According to r2SCAN+rVV10, C24H24Cl6Sb in P-1 has a VLT (10 nm film) of 91 %, a bandwidth of hyperbolic dispersion of 0.52 eV and an average imaginary part of the interband relative permittivity (800–2500 nm) of 0.02.
At the r2SCAN meta-GGA level, Hf5MoN6 in C2/m shows a VLT (10 nm film) of 22 %, a bandwidth of hyperbolic dispersion of 0.25 eV and an average imaginary part of the interband relative permittivity (800–2500 nm) of 19.
At the r2SCAN meta-GGA level, CaGa2PdPt in I-4m2 shows a VLT (10 nm film) of 36 %, a bandwidth of hyperbolic dispersion of 0.00 eV and an average imaginary part of the interband relative permittivity (800–2500 nm) of 45.
At the r2SCAN meta-GGA level, Ca2Ag in P-62m shows a VLT (10 nm film) of 52 %, a bandwidth of hyperbolic dispersion of 0.00 eV and an average imaginary part of the interband relative permittivity (800–2500 nm) of 33.
At the r2SCAN meta-GGA level, CN5Zr6 in C2/m shows a VLT (10 nm film) of 74 %, a bandwidth of hyperbolic dispersion of 0.00 eV and an average imaginary part of the interband relative permittivity (800–2500 nm) of 29.
According to r2SCAN meta-GGA, CaSc3Se4 in P4/mmm has a VLT (10 nm film) of 88 %, a bandwidth of hyperbolic dispersion of 0.15 eV and an average imaginary part of the interband relative permittivity (800–2500 nm) of 13.
According to r2SCAN meta-GGA, HfN6Y3Zr2 in C2/m has a VLT (10 nm film) of 89 %, a bandwidth of hyperbolic dispersion of 0.00 eV and an average imaginary part of the interband relative permittivity (800–2500 nm) of 6.0.
At the r2SCAN meta-GGA level, BiO8Sc2W in Cmmm shows a VLT (10 nm film) of 78 %, a bandwidth of hyperbolic dispersion of 0.99 eV and an average imaginary part of the interband relative permittivity (800–2500 nm) of 0.01.